Simulation summary

Calculations on H6 P2 Si3 (I213) with GLLB-SC yield a calculated difference between the direct and fundamental band gaps (GLLB-SC) of 0.07 eV.